Simulation summary

monoclinic zirconium dioxide in P2_1/c, no. 14, F–Ge complex (F_i–Ge_Zr) | PBE0 (remark: Ge_Zr–F_i(+2) can rearrange into a lower defect; Ge_Zr–F_i can rearrange into a lower defect; the host may rearrange around Ge_Zr–F_i(+2); F_i(+1) can rearrange into a lower defect; F_i can rearrange into a lower defect) | association energy (isolated defects minus complex) for Ge_Zr[+1] + F_i[+1] ⇌ (Ge_Zr–F_i)[+2] 0.14 eV